DFT results

Task: estimate the PBEsol + spin-orbit coupling result for hexagonal GaIrTi (P-62m).
Answer: resistivity at room temperature with current parallel to a 86 uOhm cm and ρ (I ∥ c) at room temperature 150 uOhm cm

Task: estimate the PBEsol + spin-orbit coupling result for SrGaSn (P63/mmc).
Answer: resistivity at room temperature with current parallel to a 55 uOhm cm and ρ (I ∥ c) at room temperature 57 uOhm cm

Task: estimate the DFT-r2SCAN result for hexagonal Sn2Zn2ScY (P63/mmc).
Answer: resistivity at room temperature with current parallel to a 22 uOhm cm and ρ (I ∥ c) at room temperature 49 uOhm cm

Task: estimate the DFT-r2SCAN result for orthorhombic In2IrBa (Cmcm).
Answer: resistivity at room temperature with current parallel to a 26 uOhm cm, b-axis resistivity at room temperature 75 uOhm cm and ρ (I ∥ c) at room temperature 32 uOhm cm

Task: estimate the DFT-r2SCAN result for tetragonal HgPd5As (P4/mmm).
Answer: resistivity at room temperature with current parallel to a 9.1 uOhm cm and ρ (I ∥ c) at room temperature 9.6 uOhm cm

Task: estimate the DFT-r2SCAN result for ErOs2Si2 (I4/mmm).
Answer: resistivity at room temperature with current parallel to a 21 uOhm cm and ρ (I ∥ c) at room temperature 15 uOhm cm

Task: estimate the DFT-r2SCAN result for orthorhombic Ni4Sc3Si4 (Immm).
Answer: resistivity at room temperature with current parallel to a 23 uOhm cm, b-axis resistivity at room temperature 64 uOhm cm and ρ (I ∥ c) at room temperature 36 uOhm cm

Q: What does DFT-r2SCAN give for rhombohedral La8As4Se3S (R-3m)?
A: The resistivity at room temperature with current parallel to a is 21 uOhm cm and the ρ (I ∥ c) at room temperature is 21 uOhm cm.